Calculated properties

| Crystal | Space group | System | Theory | Computed VBM–CBM gap [eV] | measured |
|---|---|---|---|---|---|
| LiAuH<sub>2</sub> | #166 | uniaxial strain ∥ [0001]: +3%, transverse dimensions constant | optB88-vdW | 0.7 | - |
| stannite-type Cu<sub>2</sub>ZnSiTe<sub>4</sub> | - | uniaxial [110] strain of +1.5% | HSE06 | 1.0 | unstrained Cu2ZnSiTe4 (stannite, I-42m): band gap 1.47 eV (300 K, direct) |
| La<sub>3</sub>AtO<sub>7</sub> | #63 | - | HSE06 | 2.9 | - |
| tungsten(VI) oxide | #57 | uniaxial [100] strain of -0.75% | HSE06 | 2.7 | unstrained WO3 (phase not stated): band gap 2.7 eV (indirect, approximate) |
| HfOTe | #129 | - | WC | 0.8 | - |
| ZrPdZn<sub>2</sub> | #11 | - | r2SCAN | 0.0 | - |
| Gd<sub>3</sub>Bi<sub>3</sub>Cd<sub>2</sub>TeO<sub>13</sub> | #12 | - | HSE06 | 2.1 | - |
| Hg<sub>4</sub>TeSe<sub>2</sub>S | #121 | - | HSE06 | 0.0 | - |
| MgAlF<sub>5</sub> | #71 | - | HSE06 | 9.3 | - |
| CuGaTi<sub>2</sub>S<sub>6</sub> | #146 | - | HSE06 | 0.9 | - |
| Na<sub>2</sub>BaSrB<sub>2</sub>O<sub>6</sub> | #8 | +1% equibiaxial strain in (100) | PBEsol | 3.7 | - |
| BaSr<sub>2</sub>CaSb<sub>2</sub>O | #107 | - | HSE06 | 1.5 | - |
| Ca<sub>3</sub>Pt<sub>4</sub>Si<sub>2</sub> | #12 | - | HSE06 | 0.0 | - |
| C<sub>3</sub>H<sub>10</sub>CuO<sub>8</sub> | #2 | - | r2SCAN+rVV10 | 1.4 | - |
| CaAg<sub>2</sub>PuCl<sub>8</sub> | #10 | - | HSE06 | 1.2 | - |
| ScCrAsO6 | P42nm | - | HSE06 | 1.6 | - |
| Y<sub>4</sub>TiRh<sub>5</sub> | #123 | - | r2SCAN | 0.0 | - |
| CdGe<sub>2</sub>Te<sub>3</sub> | #71 | - | r2SCAN+rVV10 | 0.0 | - |
| LiNb<sub>2</sub>VRh<sub>4</sub>Sb<sub>3</sub>Te | #111 | - | r2SCAN | 0.0 | - |
| La<sub>2</sub>Rh<sub>3</sub>IrAs<sub>4</sub> | #115 | - | r2SCAN | 0.0 | - |
| Ru3Ir | P63/mmc | - | r2SCAN | 0.0 | - |
| Rb<sub>2</sub>Mg<sub>3</sub>PaF<sub>12</sub> | #166 | - | HSE06 | 3.6 | - |
| calcium-ferrite-type CaGa<sub>2</sub>O<sub>4</sub> | #62 | - | r2SCAN+rVV10 | 4.1 | - |
| Na<sub>2</sub>SnTeO<sub>6</sub> | #146 | uniaxial [0001] strain of +1% | PBEsol | 2.6 | - |